Calculated properties

Crystal & Space group & Case & Functional & Longest distance from Bi to its first shell of neighbours [Å] & Mean transverse strain [%] \\
\hline
BiAg$_2$AsO$_6$ & C2 & +1.2% [100] uniaxial strain & r2SCAN & 2.137 & -0.509 \\